We ran MACE-MPA-0 (machine-learned potential) on CuRbC<sub>2</sub> (P4<sub>2</sub>/mmc) and found that its formation energy is 0.2 eV/atom.